{"compound": "BiMnSe3", "space_group": "P21/m", "method": "r2SCAN+rVV10", "mean vibrational wavenumber of the Bi sublattice [cm⁻¹]": 71, "mean vibrational wavenumber of the Mn sublattice [cm⁻¹]": 167, "mean vibrational wavenumber of the Se sublattice [cm⁻¹]": 119}
{"compound": "Ba2MnScTe5", "space_group": "Cmc21", "method": "r2SCAN+rVV10", "mean vibrational wavenumber of the Ba sublattice [cm⁻¹]": 81, "mean vibrational wavenumber of the Mn sublattice [cm⁻¹]": 165, "mean vibrational wavenumber of the Sc sublattice [cm⁻¹]": 165, "mean vibrational wavenumber of the Te sublattice [cm⁻¹]": 88}
{"compound": "CdGa4Sb4Se", "space_group": "R3m", "method": "r2SCAN+rVV10", "mean vibrational wavenumber of the Cd sublattice [cm⁻¹]": 96, "mean vibrational wavenumber of the Ga sublattice [cm⁻¹]": 167, "mean vibrational wavenumber of the Sb sublattice [cm⁻¹]": 130, "mean vibrational wavenumber of the Se sublattice [cm⁻¹]": 146}
{"compound": "Cu2HgSiTe2Se2", "space_group": "Fmm2", "method": "r2SCAN+rVV10", "mean vibrational wavenumber of the Cu sublattice [cm⁻¹]": 121, "mean vibrational wavenumber of the Hg sublattice [cm⁻¹]": 58, "mean vibrational wavenumber of the Si sublattice [cm⁻¹]": 328, "mean vibrational wavenumber of the Te sublattice [cm⁻¹]": 122, "mean vibrational wavenumber of the Se sublattice [cm⁻¹]": 150}
{"compound": "MgS", "space_group": "R3m", "method": "DFT-r2SCAN", "mean vibrational wavenumber of the Mg sublattice [cm⁻¹]": 261, "mean vibrational wavenumber of the S sublattice [cm⁻¹]": 237}
{"compound": "NiPdV2O8", "space_group": "P-3m1", "method": "r2SCAN+U", "mean vibrational wavenumber of the Ni sublattice [cm⁻¹]": 213, "mean vibrational wavenumber of the Pd sublattice [cm⁻¹]": 266, "mean vibrational wavenumber of the V sublattice [cm⁻¹]": 396, "mean vibrational wavenumber of the O sublattice [cm⁻¹]": 446}
{"compound": "CuGaGeS4", "space_group": "I-4", "method": "DFT-r2SCAN", "mean vibrational wavenumber of the Cu sublattice [cm⁻¹]": 118, "mean vibrational wavenumber of the Ga sublattice [cm⁻¹]": 180, "mean vibrational wavenumber of the Ge sublattice [cm⁻¹]": 206, "mean vibrational wavenumber of the S sublattice [cm⁻¹]": 268}
{"compound": "Ca3Ta2O8", "space_group": "C2/c", "method": "DFT-r2SCAN", "mean vibrational wavenumber of the Ca sublattice [cm⁻¹]": 229, "mean vibrational wavenumber of the Ta sublattice [cm⁻¹]": 179, "mean vibrational wavenumber of the O sublattice [cm⁻¹]": 436}
{"compound": "Sb4Se3", "space_group": "R-3m", "method": "r2SCAN+rVV10", "mean vibrational wavenumber of the Sb sublattice [cm⁻¹]": 99, "mean vibrational wavenumber of the Se sublattice [cm⁻¹]": 112}
{"compound": "Mg4NF5", "space_group": "C2/m", "method": "DFT-r2SCAN", "mean vibrational wavenumber of the Mg sublattice [cm⁻¹]": 330, "mean vibrational wavenumber of the N sublattice [cm⁻¹]": 569, "mean vibrational wavenumber of the F sublattice [cm⁻¹]": 281}
{"compound": "Ag3Sn2Si3P6", "space_group": "I-43m", "method": "DFT-r2SCAN", "mean vibrational wavenumber of the Ag sublattice [cm⁻¹]": 87, "mean vibrational wavenumber of the Sn sublattice [cm⁻¹]": 116, "mean vibrational wavenumber of the Si sublattice [cm⁻¹]": 347, "mean vibrational wavenumber of the P sublattice [cm⁻¹]": 295}
{"compound": "HfTi2Ni3PdAs4", "space_group": "Pm", "method": "DFT-r2SCAN", "mean vibrational wavenumber of the Hf sublattice [cm⁻¹]": 122, "mean vibrational wavenumber of the Ti sublattice [cm⁻¹]": 219, "mean vibrational wavenumber of the Ni sublattice [cm⁻¹]": 182, "mean vibrational wavenumber of the Pd sublattice [cm⁻¹]": 135, "mean vibrational wavenumber of the As sublattice [cm⁻¹]": 195}
{"compound": "La3Ga5HfO14", "space_group": "P321", "method": "DFT-r2SCAN", "mean vibrational wavenumber of the La sublattice [cm⁻¹]": 126, "mean vibrational wavenumber of the Ga sublattice [cm⁻¹]": 250, "mean vibrational wavenumber of the Hf sublattice [cm⁻¹]": 160, "mean vibrational wavenumber of the O sublattice [cm⁻¹]": 434}
{"compound": "Cd2PCl2", "space_group": "P21/c", "method": "DFT-r2SCAN", "mean vibrational wavenumber of the Cd sublattice [cm⁻¹]": 90, "mean vibrational wavenumber of the P sublattice [cm⁻¹]": 313, "mean vibrational wavenumber of the Cl sublattice [cm⁻¹]": 148}
{"compound": "BiFeO4", "space_group": "I41md", "method": "r2SCAN+U", "mean vibrational wavenumber of the Bi sublattice [cm⁻¹]": 153, "mean vibrational wavenumber of the Fe sublattice [cm⁻¹]": 228, "mean vibrational wavenumber of the O sublattice [cm⁻¹]": 412}
{"compound": "ν-DyBO3", "space_group": "P-1", "method": "DFT-r2SCAN", "mean vibrational wavenumber of the Dy sublattice [cm⁻¹]": 139, "mean vibrational wavenumber of the B sublattice [cm⁻¹]": 906, "mean vibrational wavenumber of the O sublattice [cm⁻¹]": 495}